First-principles data

Eu2Rh5B4 [Fmmm]; r2SCAN+U; mean field temperature 91 K; Curie Weiss temperature 91 K; magnon bandwidth 11 meV
Mo(SO4)2 [P-1]; r2SCAN+U+rVV10; mean field temperature 55 K; Curie Weiss temperature 55 K; magnon bandwidth 29 meV; spin wave stiffness 7.4 meV Å²; exchange stiffness 0.04 pJ/m
Co(SO4)2 [C2/m]; r2SCAN+U+rVV10; mean field temperature 32 K; Curie Weiss temperature -32 K; magnon bandwidth 17 meV; fastest magnon speed 11 km/s; slowest magnon speed 1.2 km/s
Gd4Fe4O11 [P1]; r²SCAN; mean field temperature 642 K; Curie Weiss temperature -222 K
Pd2RhO6 [P42/mnm]; r²SCAN; mean field temperature 77 K; Curie Weiss temperature 77 K
La8Sn2Si [C2/m]; r²SCAN; mean field temperature 54 K; Curie Weiss temperature 54 K
La6GeSi2 [Immm]; r²SCAN; mean field temperature 61 K; Curie Weiss temperature 40 K